- In0.25Al0.75As0.25P0.75/ZnSe on GaAs(110): HSE06 with spin–orbit coupling hole barrier from the first layer into the second 0.332 eV, calculated first layer's gap 2.054 eV, calculated second layer's gap 2.318 eV
- InNiF₆ (R-3), Cd substituting for In, 1 out of 4: vdW-DF2 calculated gap between filled and empty levels 0.000 eV
- FeNi₉Sn₂ (P4/mmm): DFT (r2SCAN) mean Bader charge (Fe) 0.53 e, mean Bader charge (Ni) -0.18 e, mean Bader charge (Sn) 0.56 e
- a-Si₀.₄₅N₀.₅₅ (mass density 2.805 g cm⁻³): r2SCAN+rVV10 (remark: a learned potential made the glass; this method failed its lab check; its conductivities tend to be low) Allen-Feldman thermal conductivity at 300 K 1.41 W/(m K), thermal diffusivity at 300 K 0.711 mm²/s
- In₂U₃Se₆ (C2/m): hybrid DFT (HSE06) calculated least direct gap 0.64 eV
- Ba₃TaAs₃O (Pnma): r2SCAN+rVV10 shifted to the HSE06 gap calculated onset above band gap 0.20 eV, onset of direct absorption at 10 per μm 2.06 eV, direct absorption at 589 nm 13 per μm, efficiency of an ideal solar cell 0.5 μm thick by direct absorption 23.5 %
- Ag₂ZnSnTe₂S₂ (Fmm2): hybrid DFT (HSE06) calculated band gap 0.2 eV
- VSe₂ (vanadium diselenide) (R3m): hybrid DFT (HSE06) calculated least direct gap 0.89 eV
- ZrIn (P4/mmm): DFT (r2SCAN) resistivity times mean free path along worst axis 17.1 ×10⁻¹⁶ Ω m²
- ScHfNiPt (F-43m): DFT (r2SCAN) colour CIELAB (L*) 69, colour CIELAB (a*) 2, colour CIELAB (b*) 6, colour CIELAB (C*) 7
- InI (indium(I) iodide) (Cmcm): r2SCAN0 calculated least direct gap 2.69 eV
- Sc₃GaAl (Cmcm): DFT (r2SCAN) bulk modulus 75 GPa
- NiSn₂Te₂F₂ (P-4m2): DFT (r2SCAN) states at the Fermi level per eV per atom of its element (Ni 3d) 1.28, states at the Fermi level per eV per atom of its element (Sn 5s) 0.089, states at the Fermi level per eV per atom of its element (Sn 5p) 0.14, states at the Fermi level per eV per atom of its element (Te 5s) 0.024, states at the Fermi level per eV per atom of its element (Te 5p) 0.64, states at the Fermi level per eV per atom of its element (F 2p) 0.037
- alpha-cobalt(II) dicyanamide: DFT (r2SCAN) elastic constant (C44) 19.5 GPa, elastic constant (C55) 4.0 GPa, elastic constant (C66) 20.0 GPa
- Ag₂MnAlSe₄ (I-4): r2SCAN+rVV10 rms displacement along one axis at 298 K (Ag) 0.184 Å, rms displacement along one axis at 298 K (Mn) 0.141 Å, rms displacement along one axis at 298 K (Al) 0.135 Å, rms displacement along one axis at 298 K (Se) 0.144 Å
- La2MgCo2 (Immm): DFT (r2SCAN) mean field temperature 696 K, Curie Weiss temperature 260 K
- NbV3O10 (P-4m2): r2SCAN+rVV10 (remark: has imaginary modes) most imaginary phonon frequency -157 cm-1, highest phonon frequency 1068 cm-1, highest longitudinal phonon frequency at gamma 1041 cm-1
- CaScCu₂ (P4/mmm): DFT (r2SCAN) states at the Fermi level per eV per atom of its element (Ca 3d) 0.71, states at the Fermi level per eV per atom of its element (Sc 3d) 1.03, states at the Fermi level per eV per atom of its element (Cu 3d) 0.094
- Fe3Al2Ge (P-3m1), double counting: fixed, bands: pbesol, kelvin: 600: PBEsol+DMFT at 600 K with a fixed double counting magnetic ions' share of the states at the poorer edge of the gap by DMFT, taken as 0 if there is no gap or a wide band sets it 0.00 %, mean lasting moment of the Fe atoms by DMFT 0.45 μB
- Sr2Li2HfSe5 (C2/m), -1% biaxial strain in the (001) plane: DFT (PBEsol) lowest optical phonon at the zone centre (negative if imaginary) 39.10 cm⁻¹
- CoNi₁₂Ga₃ (P4/mmm): DFT (r2SCAN) net moment 0.5 μB/atom
- MoRu3Al2 (Cmmm): DFT (r2SCAN) volume 14 Å³/atom
- K3Y(PO4)2 (P-3m1): DFT (r2SCAN) r2SCAN gap without the coupling 5.73 eV
- Sc2Se3 (C2/m): DFT (r2SCAN) energy above hull 0.0 meV/atom, cohesive energy 5.10 eV/atom, density 4.49 g/cm³; vs experimental value: Sc2Se3 (Fddd): cohesive energy = 4.91 eV per atom (heats of formation); Sc2Se3 (Sc2S3 type, orthorhombic, Fddd): density = 4.55 g/cm³ (298 K)
- MgZr2In5 (Pbam): DFT (r2SCAN) absorption of a small sphere in water (400 to 700 nm) 13 μm²/μm³, absorption of a small sphere in water (700 to 1350 nm) 6.7 μm²/μm³
- a-In₂O₃-MgO-SiO₂ (33.3 mol% MgO and 27.8 mol% SiO₂, balance In₂O₃): r2SCAN+rVV10 (remark: a learned potential made the glass) density 5.29 g/cm³
- ordered Sn₀.₂₅Si₀.₃₇₅Ge₀.₃₇₅ (Pm): vdW-DF3-opt2 energy of formation 0.1 eV/atom
- VMoC2 (R3m): SevenNet-0 (machine-learned potential) lowest optical phonon at the zone centre (negative if imaginary) 84.44 cm⁻¹
- Sc₃Cu₂Ga₄ (C2/m): DFT (r2SCAN) colour CIELAB (L*) 74, colour CIELAB (a*) 4, colour CIELAB (b*) 4, colour CIELAB (C*) 6
- Bi₂(SeO₃)₂(SeO₄) (C2/c), conduction electrons: r2SCAN with spin–orbit coupling Seebeck coefficient at 600 K (doping 1e+18 per cm³) -735 μV/K, Seebeck coefficient at 600 K (doping 1e+19 per cm³) -536 μV/K, Seebeck coefficient at 600 K (doping 1e+20 per cm³) -339 μV/K, Seebeck coefficient at 600 K (doping 1e+21 per cm³) -151 μV/K
- rhombohedral BiI3 (R-3), holes: HSE06 with spin–orbit coupling Seebeck coefficient at 600 K (doping 1e+18 per cm³) 724 μV/K, Seebeck coefficient at 600 K (doping 1e+19 per cm³) 526 μV/K, Seebeck coefficient at 600 K (doping 1e+20 per cm³) 327 μV/K, Seebeck coefficient at 600 K (doping 1e+21 per cm³) 128 μV/K
- Hf₆NiGa₂ (P-62m), under uniaxial strain of -1% in the [0001] direction: DFT (r2SCAN) (remark: doubtful) energy relative to the unstrained cell 1.136 meV/atom